Calculations on UAgI<sub>6</sub> (No. 162) with r²SCAN+rVV10 yield a hull distance of 0.0 meV per atom, a cohesive energy E<sub>c</sub> of 3.01 eV per atom, a calculated density of 5.75 g/cm³ and a formation energy per atom including spin-orbit coupling of -0.784 eV per atom.